Q: What does DFT-PBEsol give for Pt<sub>3</sub>SeTe<sub>5</sub> (P31m, No. 157)?
A: The bulk modulus K is 64 GPa.

Q: What does r²SCAN+rVV10 give for HfAs<sub>2</sub>S<sub>2</sub> (R-3m, No. 166)?
A: The bulk modulus K is 33 GPa.

Q: What does DFT-r2SCAN give for Mn<sub>4</sub>GaSiC<sub>2</sub> (P-6m2, No. 187)?
A: The bulk modulus K is 177 GPa.

Task: estimate the MACE-MPA-0 (machine-learned potential) result for MgNi<sub>6</sub>P<sub>4</sub> (P-6m2, No. 187).
Answer: bulk modulus K 148 GPa